Simulation summary

Crystal	Space group	Case	Theory	Remark	max. power factor/τ (T = 300 K) [×10¹⁰ W/(m K² s)]	max. power factor/τ (T = 600 K) [×10¹⁰ W/(m K² s)]	max. power factor/τ (T = 900 K) [×10¹⁰ W/(m K² s)]
Y2ScIn3Se6	C2/m, #12	hole carriers	r2SCAN+SOC	The undoped crystal's own electrons and holes change the coefficient by 10 μV/K or more up to 10¹⁸ per cm³ at 900 K, and the second set's often at heavier doping and lower temperature too. Those values hang on the gap, and on giving electrons and holes the same relaxation time. r2SCAN usually makes a gap too narrow. HSE06 gives these bands a gap of 0.95 eV	2.3	6.3	11